Calculated properties

Compound, Symmetry, Case, Theory, Remark, Result
VCoGe, F-43m, -, PET-OMat-S (machine-learned potential), -, bulk modulus 164 GPa
MnCr5Ta6, Immm, -, SevenNet-0 (machine-learned potential), -, volume 14.7 Å³ per atom
ZnIn2Te4 (zinc indium telluride), P-42m, -, r²SCAN+SOC, "The undoped crystal's own electrons and holes change the coefficient by 10 μV/K or more up to 10¹⁸ per cm³ at 900 K, and the second set's often at heavier doping and lower temperature too. Those values hang on the gap, and on giving electrons and holes the same relaxation time. r2SCAN usually makes a gap too narrow. HSE06 gives these bands a gap of 1.23 eV", undoped Seebeck coefficient (600 K) -413 μV/K; undoped Seebeck coefficient (900 K) -315 μV/K
Hg4SSe3, P-43m, -, PBEsol, without LO-TO splitting, top optical phonon 236 cm⁻¹
Co2Ta, Fd-3m, -1.5% biaxial strain in the (001) plane, HISS, -, density of states within about 0.2 eV of the Fermi level 0.513 states/eV per atom; spin polarisation near the Fermi level 12.66 %; largest spin moment on one atom 1.895 μB
Na3ClI2, Imm2, -, r²SCAN, doubtful, hole mass (harmonic mean over directions) 1.972 m_e
Ta(110) [Im-3m]/CdZnTe2(100) [P-4m2] [zincblende (110)], -, -, r²SCAN+rVV10 with HSE06 band edges, this method failed a lab check: a barrier's change between two metals on one substrate, electron barrier 0.05 eV; hole barrier 1.48 eV
AlCo4Zr, F-43m, -, r²SCAN, -, permittivity at 633 nm (ε1) -3.7; permittivity at 633 nm (ε2) 24